compound & space group & functional & remark & result \\
\hline
Ge3 Pt1 Tb2 & P6/mmm & DFT-r2SCAN & 4f moments left out & net moment 0.00 μB/formula unit \\
B$_4$CScZr$_2$ & R$\bar{3}$m & DFT-r2SCAN & - & total spin moment per formula unit 0.00 μB \\
chalcocyanite (cupric sulfate) & - & revPBE & it relaxed far from the starting structure; in its own antiferromagnetic order & magnetic moment per formula unit 0.00 μB \\
AgCrF$_7$Sr & C2 & DFT-r2SCAN & another spin order may be lower & magnetic moment 3.0 μB/formula unit \\
As$_2$MnRbZn & Pnma & DFT-r2SCAN & - & magnetic moment per formula unit 0.00 μB \\
Ba$_2$MgO$_6$Te & R$\bar{3}$m & DFT-r2SCAN & - & total spin moment 0.00 μB/formula unit \\
Bi$_{17}$BrEuSb$_6$Se$_{35}$ & Pm & r2SCAN+rVV10 & the magnetic order is undecided & magnetic moment 6.78 μB per formula unit \\
CuPN2 & I-42d & r2SCANh & - & net moment per formula unit 0.00 μB \\
Al$_2$CaIr$_2$ & I4/mmm & DFT-r2SCAN & - & net magnetic moment 0.00 μB per formula unit \\
FeLaLiO$_6$Sr & F$\bar{4}$3m & r2SCAN+U & - & total spin moment 4.0 μB/formula unit \\
Gd2B3C2 & Cmmm & DFT-r2SCAN & other calculations of this phase find no net moment & total magnetic moment 14.42 μB/formula unit \\
B$_6$Co$_{21}$In$_2$ & Fm$\bar{3}$m & DFT-r2SCAN & - & total spin moment per formula unit 28.68 μB \\